{"formula": "monoclinic CoMn2Te4", "sg": "C2/m, #12", "xc": "DFT-r2SCAN", "energy above hull (E_hull) [meV/atom]": 85, "energy of cohesion [eV atom⁻¹]": 3.23, "density of states at the Fermi energy [per eV per atom]": 0.37, "bare Sommerfeld coefficient [mJ/(mol K²)]": 6.09, "ρ [g/cm^3]": 6.83, "formation energy per atom including spin-orbit coupling [eV atom⁻¹]": -0.329}
{"formula": "monoclinic NbAu5", "sg": "P2/m, #10", "xc": "PBEsol+DMFT", "γ [mJ/(mol K²)]": 20.328}
{"formula": "rhombohedral MoSn2S6", "sg": "R-3, #148", "xc": "PBEsol+DMFT", "γ [mJ/(mol K²)]": 5.931}
{"formula": "Ru3Al2Si", "sg": "Cmmm", "case": "+1.5% biaxial strain in the (100) plane", "xc": "PBEsol+DMFT", "γ [mJ/(mol K²)]": 9.408}